DFT results

DFT (r2SCAN) gives rhombohedral BiMg2ScO6 (space group R3) a Raman shift Δν̃ of the most intense peak of 645 cm⁻¹, an area % of the strongest Raman peak of 49, a Raman scattering efficiency S of the strongest mode of 1000 ×10⁻⁹ per cm per sr, a Raman efficiency (total) of 2100 ×10⁻⁹ per cm per sr and an average electronic dielectric constant of 4.37.
MACE-MPA-0+D3(BJ) (machine-learned potential) predicts that trigonal KPtO6I (space group P312) has a minimum optical phonon frequency ω_min at the Γ point (imaginary modes negative) of 104.6 cm⁻¹.
hybrid DFT (HSE06) gives orthorhombic K4Au2PBi (space group Amm2) a maximum first-shell bond length around potassium of 4.194 angstrom.
PBEsol + SOC predicts that orthorhombic TiW3 (space group Immm) has a critical temperature for superconductivity with Coulomb parameter μ* = 0.10 of 0.30 K and a critical temperature for superconductivity with Coulomb parameter μ* = 0.16 of 0.00 K.
evGW0@r2SCAN gives MgBi4O8 (space group P-1) (-2% biaxial strain in the (001) plane) a computed VBM–CBM gap of 2.40 eV.
DFT (r2SCAN) predicts that tetragonal La4AuZn3 (space group P4/mmm) has a Zn 3d electron count per atom (filled states) of 9.9 and an occupied Zn 3d band centre relative to E_F of -7.17 eV.
r2SCAN+rVV10 gives tetragonal In2SnTe4 (space group I-4) an In 5s electron count per atom (filled states) of 1.1, an occupied In 5s band center relative to the valence band maximum of -6.05 eV, an In 5p electron count per atom (filled states) of 1.8, a Sn 5s electron count per atom (filled states) of 1.9, an occupied Sn 5s band center relative to the valence band maximum of -6.15 eV and a Sn 5p electron count per atom (filled states) of 1.8.
r2SCAN+rVV10 gives the LaAlO3(10−10)–Ni(001) interface an interfacial spacing d of 1.49 angstrom.
an independent-particle absorption spectrum (r2SCAN, shifted to HSE06's gap) predicts that MgMo2O6 (space group P42/mnm) has an independent-particle birefringence Δn in the long-wavelength limit of 0.246, a spread in the absorption edge across light polarizations of 0.00 eV, a n(0) (IPA) of 2.69, a high-frequency dielectric constant ε_∞ in the independent-particle approximation of 7.25, a theoretical maximum solar cell efficiency for a film 50 nm thick of 9.9 % and a computed offset of the absorption edge above E_g of 0.24 eV.
PBEsol + SOC predicts that Ir5Sn7 (space group I4mm) has a phonon energy ħω below which 50% of the resistivity ρ(77 K) arises of 10 meV.
r2SCAN shifted to the HSE06 gap gives rhombohedral Ba3CdPtO6 (space group R-3c) a static index of refraction (electronic only) of 2.13, an ion-clamped dielectric constant of 4.54, a 589 nm refractive index of 2.19, a zero-frequency electronic birefringence Δn(0) of 0.104, a Δn at 589 nm of 0.120 and an Abbe coefficient of 25.
DFT (r2SCAN) gives Rb4Ca3F10 (space group I4/mmm) a hull distance of 3 meV/atom, a cohesive energy of the solid of 4.68 eV/atom and a D_calc of 3.46 g cm⁻³.